Computed values

rhombohedral Sr₆Ni₅O₁₅ (space group R32) / r2SCAN+U / Ni 3d orbital occupancy per atom 8.0 / VBM-referenced center of mass of the occupied Ni 3d partial DOS -3.98 eV / O 2p orbital occupancy per atom 5.1 / VBM-referenced center of mass of the occupied O 2p partial DOS -2.76 eV
tetragonal KRaBiO₄ (space group I4mm) / DFT-r2SCAN / electron effective mass for density of states calculations 0.65 mₑ / CB effective density of states at room temperature 1.3e+19 cm^-3 / gap to the next-higher conduction band 4.06 eV / hole eff. mass 5.1 mₑ / density-of-states mass m_d* for holes 13 mₑ / hole effective density of states (Nv) at room temperature 1.2e+21 cm^-3
rhombohedral Y₂Rh₂Zn₁₅ (space group R3̄m) / DFT-r2SCAN / smallest zinc–zinc separation d_min 2.51 Å / Rh–Zn nearest-neighbor distance 2.67 Å / Y–Rh nearest-neighbor distance 2.86 Å
tetragonal NaCa₂SbO (space group P4/mmm) / DFT-r2SCAN / electron effective mass for density of states calculations 0.27 mₑ / CB effective density of states at room temperature 3.5e+18 cm^-3 / gap to the next-higher conduction band 1.32 eV / hole eff. mass 0.28 mₑ / density-of-states mass m_d* for holes 0.50 mₑ / hole effective density of states (Nv) at room temperature 8.8e+18 cm^-3
BaTaF7 (space group Pa-3), interstitial F / r2SCAN with HSE06 band edges / zero-phonon line (ZPL) for electron capture at q = 0 5.53 eV / relaxation energy for electron capture in charge state 0 2.44 eV / average vibrational quantum for electron capture by a centre of charge 0 48 meV / configuration-coordinate crossing-point barrier for electron capture by the 0 charge state 0.98 eV / emission peak energy for radiative electron capture in charge state 0 3.09 eV / photoluminescence linewidth at room temperature for recombination of a conduction-band electron with the defect in charge state 0 0.94 eV
cubic CdRhTe (space group F4̄3m) / DFT-r2SCAN / elastic modulus C44 15.60 GPa / Poisson's ratio (Hill) 0.411 / longitudinal wave velocity of the polycrystalline aggregate 3.807 km/s / polycrystalline transverse sound velocity 1.478 km/s / θ_D^el 179.2 K
monoclinic ScZr₂TaC₄ (space group P2/m) / DFT-r2SCAN / absorption cross section per particle volume (C_abs/V) for a small sphere immersed in water, 400 to 700 nm 15 μm²/μm³ / absorption cross section per particle volume (C_abs/V) for a small sphere immersed in water, 700 to 1350 nm 6.4 μm²/μm³
tetragonal K₂PaTaO₆ (space group P4mm) / r2SCAN + SOC / spin-orbit-induced spin splitting in the valence band 110 meV / valence-band spin-splitting coefficient α 0.55 eV Å / energy separation of the spin-split conduction bands 19 meV
chalcopyrite CuAlS2 (space group I-42d) / DFT-r2SCAN / specific heat c at room temperature 0.564 J/g·K
tetragonal V₂In (space group I4/mmm) / DFT-r2SCAN / D(E_F) 1.11 per eV per atom
monoclinic copper metavanadate (space group C2/c) / r2SCAN+U / volume per atom 13.7 Å³/atom
rhombohedral Na₃HgF₆ (space group R3) / DFT-r2SCAN / N(E_F) including spin-orbit coupling 0.88 per eV per atom
monoclinic Rb₅LiNiSi₂O₈ (space group C2/c), at 300 kelvin / r2SCAN+U / lattice thermal conductivity (k_L) 0.85 W/(m K) / isotopically pure κ_ph 0.86 W/(m K) / κ_L at 100 nm grain size 0.82 W/(m K) / phonon thermal diffusivity 0.47 mm²/s / volumetric heat capacity at constant volume 1.81 MJ/(m³ K) / heat-capacity-weighted phonon–phonon linewidth in per cent of frequency 4.9
monoclinic Zr₂Ti₃RuN₆ (space group C2/m) / SCAN (remark: doubtful: it includes the strain energy of another functional's geometry) / E_f -1.53 eV/atom
tetragonal Rh₂NiAl (space group P4/mmm) / DFT-r2SCAN / bare Drude plasma energy 2.95 eV / minimum Drude plasma frequency over polarization directions 2.44 eV / first (lowest) plasmon energy 19.33 eV / quasi-static Q_LSPR (−ε_1/ε_2) at 633 nm 0.17 / fraction of incident sunlight absorbed by an opaque specimen 37 % / daylight transmission at 10 nm thickness 18 %
orthorhombic Ca₂RhIrGe₂ (space group Ibam) / DFT-r2SCAN / volume per atom 20.2 Å³/atom
trigonal GeVAsO₆ (space group P312) / PET-OMat-S (machine-learned potential) / minimum optical phonon frequency ω_min at the Γ point (imaginary modes negative) -116.9 cm⁻¹
RbFeSi₃O₈ feldspar (space group P1̄) / r2SCAN+U / total magnetic moment per atom 0.00 μB/atom
amorphous SiO₂-doped TiO₂ (9 mol% SiO₂) / r2SCAN with HSE06's shift (remark: a learned potential made the glass) / calculated Tauc band gap 4.026 eV / refractive index (633 nm) 2.364
orthorhombic MnGa₂PuO₈ (space group Cmmm) / DFT-r2SCAN / E_f -2.17 eV/atom
SrPd(PO4)2 (space group C2/c), at 300 K / DFT-r2SCAN / median free path of the heat carriers 25 nm / median group velocity v_g of the heat carriers 2.9 km/s / median lifetime of heat-carrying phonons 7.2 ps
Pb6B10O21 (space group P-1), interstitial Pb / r2SCAN with HSE06 band edges / no-phonon line energy for hole trapping by the defect in charge state +1 2.39 eV / Franck-Condon shift d_FC for capture of a hole by a center of charge +1 1.15 eV / mean energy of the phonons coupled to hole capture by a centre of charge +1 33 meV / classical hole capture barrier from the configuration coordinate diagram (initial charge +1) 0.33 eV / emission peak energy for radiative hole capture in charge state +1 1.23 eV / luminescence band width at room temperature for capture of a hole by the defect with charge +1 0.61 eV
rhombohedral LiAc₂USe₆ (space group R3) / r2SCAN+rVV10 / electron effective mass m* 6.00 mₑ
tetragonal RuPt₂Zn (space group P4/mmm) / HSE12s / minimum optical phonon frequency ω_min at the Γ point (imaginary modes negative) 101.0 cm⁻¹